Calculated properties

1. Ti$_{3}$Si$_{0.714}$Ge$_{0.286}$C$_{2}$ [P6$_{3}$/mmc, No. 194], random alloy: r²SCAN ΔE$_{mix}$ 0.6 meV atom⁻¹, mixing enthalpy interaction parameter 0.018 eV per shared site, density ρ 4.78 g cm⁻³, relative volume deviation from Vegard's law 0.0 %